Computed values

- junction between GaSb0.4375P0.5625 and Al0.8125In0.1875As grown on GaSb0.4375P0.5625(001): HSE06 with spin–orbit coupling electron barrier from the first layer into the second -0.096 eV, hole barrier from the first layer into the second 0.692 eV, calculated first layer's gap 1.375 eV, calculated second layer's gap 1.971 eV
- junction between Mg0.5Cd0.5Te and CdS0.1875Se0.3125Te0.5 grown on CdSe0.4375Te0.5625(001): HSE06 with spin–orbit coupling electron barrier from the first layer into the second -0.879 eV, hole barrier from the first layer into the second 0.016 eV, calculated first layer's gap 2.073 eV, calculated second layer's gap 1.210 eV
- junction between ZnTe and MgS grown on Zn0.575Cd0.425Se(110): HSE06 with spin–orbit coupling electron barrier from the first layer into the second -0.326 eV, hole barrier from the first layer into the second 2.56 eV, calculated first layer's gap 1.81 eV, calculated second layer's gap 4.05 eV
- junction between Ge0.3125Si0.6875 and Sn0.03125Si0.96875 grown on Si(001): HSE06 with spin–orbit coupling electron barrier from the first layer into the second -0.112 eV, hole barrier from the first layer into the second 0.187 eV, calculated first layer's gap 0.896 eV, calculated second layer's gap 0.971 eV
- GaSb/In0.9375Al0.0625As on InAs(001): HSE06 with spin–orbit coupling electron barrier from the first layer into the second -0.827 eV, hole barrier from the first layer into the second 0.611 eV, calculated first layer's gap 0.610 eV, calculated second layer's gap 0.394 eV
- Hg0.25Mg0.75Se0.8125Te0.1875/In0.0625Al0.6875Ga0.25Sb on GaSb(110): HSE06 with spin–orbit coupling (remark: this method failed a lab check: barrier for electrons) electron barrier from the first layer into the second 0.810 eV
- junction between LaScO3 and KSb0.5Ta0.5O3 grown on KSb0.5Ta0.5O3(001): a dielectric-dependent hybrid with spin–orbit coupling (remark: this method failed a lab check: barrier for electrons) electron barrier from the first layer into the second -1.651 eV
- InP/Hg0.25Mg0.75S0.625Se0.375 on InP(110): HSE06 with spin–orbit coupling (remark: this method failed a lab check: barrier for electrons) electron barrier from the first layer into the second -0.00395 eV
- junction between KSb0.5Ta0.5O3 and KNbO3 grown on SrTiO3(001): a dielectric-dependent hybrid with spin–orbit coupling (remark: this method failed a lab check: barrier for electrons) electron barrier from the first layer into the second -1.940 eV
- junction between KNbO3 and Ag0.5K0.5NbO3 grown on AgTaO3(001): a dielectric-dependent hybrid with spin–orbit coupling (remark: this method failed a lab check: barrier for electrons) electron barrier from the first layer into the second 0.120 eV
- junction between In0.875Ga0.125As0.8125P0.1875 and InP0.75As0.25 grown on In0.6875Ga0.3125As(001): HSE06 with spin–orbit coupling electron barrier from the first layer into the second 0.257 eV, hole barrier from the first layer into the second 0.265 eV, calculated first layer's gap 0.538 eV, calculated second layer's gap 1.060 eV
- junction between Zn0.375Mg0.625Se0.625Te0.375 and ZnTe0.875Se0.125 grown on ZnTe(001): HSE06 with spin–orbit coupling electron barrier from the first layer into the second 0.193 eV, hole barrier from the first layer into the second -0.749 eV, calculated first layer's gap 2.391 eV, calculated second layer's gap 1.835 eV
- junction between GaAs and Mg0.875Hg0.125S grown on GaAs(110): HSE06 with spin–orbit coupling (remark: this method failed a lab check: barrier for electrons) electron barrier from the first layer into the second 0.034 eV
- junction between Pb0.5Ba0.5SnO3 and NaTaO3 grown on KTa0.75Nb0.25O3(001): a dielectric-dependent hybrid with spin–orbit coupling (remark: this method failed a lab check: barrier for electrons) electron barrier from the first layer into the second 0.606 eV
- CdS0.125Te0.875/Cd0.75Mg0.25Te on CdS0.125Te0.875(001): HSE06 with spin–orbit coupling electron barrier from the first layer into the second 0.427 eV, hole barrier from the first layer into the second 0.080 eV, calculated first layer's gap 1.146 eV, calculated second layer's gap 1.653 eV
- junction between Ga0.25In0.75As and In0.5Al0.5As0.625Sb0.375 grown on GaSb(110): HSE06 with spin–orbit coupling electron barrier from the first layer into the second 0.788 eV, hole barrier from the first layer into the second -0.019 eV, calculated first layer's gap 0.118 eV, calculated second layer's gap 0.886 eV
- junction between Al0.5625In0.4375As and InP0.8125As0.1875 grown on InP(001): HSE06 with spin–orbit coupling electron barrier from the first layer into the second -0.404 eV, hole barrier from the first layer into the second 0.043 eV, calculated first layer's gap 1.528 eV, calculated second layer's gap 1.166 eV
- junction between Ga0.9375Al0.0625Sb and AlSb grown on GaSb(110): HSE06 with spin–orbit coupling electron barrier from the first layer into the second 0.396 eV, hole barrier from the first layer into the second 0.396 eV, calculated first layer's gap 0.640 eV, calculated second layer's gap 1.433 eV
- junction between Mg0.625Cd0.375Te and Zn0.125Cd0.125Mg0.75Te grown on CdTe(001): HSE06 with spin–orbit coupling electron barrier from the first layer into the second 0.185 eV, hole barrier from the first layer into the second 0.054 eV, calculated first layer's gap 2.219 eV, calculated second layer's gap 2.457 eV
- junction between Ga0.5Al0.5As and AlP grown on GaAs0.625P0.375(001): HSE06 with spin–orbit coupling electron barrier from the first layer into the second -0.581 eV, hole barrier from the first layer into the second 0.802 eV, calculated first layer's gap 1.820 eV, calculated second layer's gap 2.041 eV
- Al0.875Ga0.125As/In0.25Ga0.75P on Al0.625Ga0.375As(001): HSE06 with spin–orbit coupling electron barrier from the first layer into the second 0.0399 eV, hole barrier from the first layer into the second -0.128 eV, calculated first layer's gap 1.98 eV, calculated second layer's gap 1.89 eV
- junction between Bi0.5Y0.5GaO3 and KSb0.25Nb0.75O3 grown on PbTiO3(001): a dielectric-dependent hybrid with spin–orbit coupling (remark: this method failed a lab check: barrier for electrons) electron barrier from the first layer into the second -1.973 eV
- junction between GaSb0.8125As0.1875 and GaSb0.5As0.5 grown on InP(001): HSE06 with spin–orbit coupling electron barrier from the first layer into the second -0.189 eV, hole barrier from the first layer into the second 0.300 eV, calculated first layer's gap 0.630 eV, calculated second layer's gap 0.741 eV
- junction between KTaO3 and PbTiO3 grown on KTaO3(001): a dielectric-dependent hybrid with spin–orbit coupling (remark: this method failed a lab check: barrier for electrons) electron barrier from the first layer into the second -0.220 eV